Calculated properties

Within r²SCAN, monoclinic La3Al4Si2 in C2/m, no. 12 is found to have a mean atomic volume of 23.9 Å^3/atom.
Within r²SCAN+rVV10 with HSE06 band edges, R-3 CrI3(0001) on P41212 SiO2(001) is found to have a hole barrier from the film into the substrate of 3.92 eV and an electron barrier from the substrate into the film of -2.16 eV.
Within r²SCAN's bands fitted to HSE06's (with spin-orbit coupling), CuCdGaS3 in Cc (temperature: 600, bands: hse06, carriers: holes, doping: 19) is found to have a band gap used in the calculation (HSE06 with spin-orbit coupling) of 1.75 eV.
Within r²SCAN, monoclinic MnFe3As4 in Pm, no. 6 is found to have a logarithmic derivative of the magnetic moment with respect to volume of 1.74 and a hydrostatic bulk modulus of 73.7 GPa.
Within r²SCAN+rVV10 with HSE06 band edges, S vacancy in LaSbS2Br2 in P21/c (site 4e at 0.16 0.07 0.81, in the growth that favours it most) (remark: further charges may be stable) is found to have a formation energy with the Fermi level at midgap of 1.40 eV.
Within r²SCAN+rVV10, monoclinic Os2OBr8 in C2/m, no. 12 is found to have a calculated band gap of 0.25 eV.
Within r²SCAN+rVV10, a tetragonal MnRhZr2Te2(2 0 1) slab in P-4m2, no. 115 (spin-paired calculation) (remark: may be polar) is found to have a surface energy per unit area of 1.68 J m⁻².
triclinic Ba2V3HP6O22 in P-1, no. 2 was studied in r²SCAN+U, where its G equals 40.9 GPa, its Young's modulus E equals 104 GPa, its Poisson's coefficient ν equals 0.27, its ρ equals 3.68 g/cm3, its hydrostatic bulk modulus equals 71.0 GPa and its universal anisotropic index equals 1.1.